A F vacancy (V_F) in IrF3 (R-3c, No. 167) (at the allowed chemical potentials that minimize its formation energy) was studied in r2SCAN with HSE06 band edges (remark: further charges may be stable), where its defect formation energy of the +1 charge state for E_F at the valence band edge equals 2.28 eV, its defect formation energy of the 0 charge state for E_F at the valence band edge equals 1.91 eV and its defect formation energy of the -1 charge state for E_F at the valence band edge equals 3.53 eV.
Within r2SCAN with HSE06 band edges, a Mg vacancy (V_Mg) in Mg3ZnO4 (Pmmm, No. 47) (Wyckoff site 1a, (x, y, z) = (0, 0, 0), atomic chemical potentials minimizing the defect formation energy) (remark: further charges may be stable) is found to have a defect formation energy of the +2 charge state for E_F at the valence band edge of 4.28 eV, a defect formation energy of the -1 charge state for E_F at the valence band edge of 4.51 eV and a defect formation energy of the -2 charge state for E_F at the valence band edge of 5.53 eV.